DFT results

CsRbTe (P4/nmm) | GW (G0W0 from HSE06) | calculated energy gap 3.35 eV
CsH₂KSSe (P2₁/m, monoclinic) | r2SCAN+rVV10 | calculated energy gap 3.30 eV
Cu₃Ru (Pm-3m, cubic) | SCAN+rVV10 | calculated energy gap 0.00 eV
Au₂Br₄CsRb₅ (C2/m, monoclinic), (001) biaxial strain, ε∥ = -1.5%, ε⊥ = 0 | HSE06 | calculated energy gap 3.75 eV
C₃Ta₂Ti (Immm, orthorhombic), same cell size and shape as HfTa₂C₃ | WC | calculated energy gap 0.00 eV
NaO₃Te (R3, rhombohedral) | HSE06 | calculated energy gap 1.57 eV
BaLiSb (P6₃/mmc, hexagonal) | HSE06 | calculated energy gap 1.26 eV
Al₃CoIr₂ (P4/mmm, tetragonal) | optB88-vdW | calculated energy gap 0.00 eV
AgIn₄Ni₂ (R-3m, rhombohedral) | HISS | calculated energy gap 0.00 eV
Fe₄MnO₂₄Sc₃Y₈ (Cc, monoclinic) | HSE06 | calculated energy gap 2.91 eV
Cs2PbHgO4 (C2) | HSE06 | calculated energy gap 2.62 eV
niobium pentaiodide (NbI₅) (P-1, triclinic), geometry optimized at the r²SCAN+rVV10 level | G0W0 from PBE | calculated energy gap 1.52 eV [experimental value: NbI5 (phase not stated): band gap 1.0 eV]